We ran r2SCAN+rVV10 on Ca2I6Pu in C2/m, monoclinic and found that its net moment is 6.00 μB per formula unit.

When CsCl-type AlNi is calculated with PBE, the net moment is 0.00 μB per formula unit.

We ran HSE06 on matlockite-type BaIF in P4/nmm and found that its net moment is 0.00 μB per formula unit.

We ran r2SCAN on FeLaO6Te in P-31c, trigonal and found that its net moment is 0.00 μB per formula unit.

When BaCrRb2Se4 in Fmm2, orthorhombic is calculated with r2SCAN, the net moment is 0.00 μB per formula unit.

We ran r2SCAN on Al2B2EuO7 in R32, rhombohedral and found that its net moment is 7.00 μB per formula unit.

We ran r2SCAN on CuS2Y in P21/c, monoclinic and found that its net moment is 0.00 μB per formula unit.

When Li10Ni2Pt3Sb5 in C2, monoclinic is calculated with r2SCAN, the net moment is 0.00 μB per formula unit.

We ran B3LYP on Cu16Ge7S32ThZn8 in Cm, monoclinic and found that its net moment is 0.00 μB per formula unit.

When NiS in P42/mmc, tetragonal is calculated with r2SCAN, the net moment is 0.00 μB per formula unit.

When FeO2Se2Ta in P2/m, monoclinic is calculated with PBEsol, the net moment is 0.00 μB per formula unit.

We ran r2SCAN on Ag4CrSn3Te8 in R-3m, rhombohedral and found that its net moment is 3.15 μB per formula unit.

When GePb2Pd5 in Pbam, orthorhombic is calculated with r2SCAN, the net moment is 0.00 μB per formula unit.

We ran r2SCAN on SbTi2 in I4/mmm, tetragonal and found that its net moment is 0.00 μB per formula unit.

We ran r2SCAN on CrPtRuW in Pmmm, orthorhombic and found that its net moment is 0.00 μB per formula unit.

We ran HSE06 on Be5N6Si2 in P21212, orthorhombic and found that its net moment is 0.00 μB per formula unit.